First-principles data

Dy5SnSe4 (I4/m); r2SCAN+rVV10; cell volume V 491.6 Å³; number of formula units Z 2
TaMoPt8 (Cmmm); EAM (force field); unit cell volume 308.1 Å³; number of atoms in the cell 20
Hf6Al3C2N (C2/m); r2SCAN; volume of the unit cell 388.9 Å³; number of formula units Z 2; volume per atom 16.20 Å³
ZnTlAlSeS2Te (P1); HSE06; cell volume (Z = 1) 184.5 Å³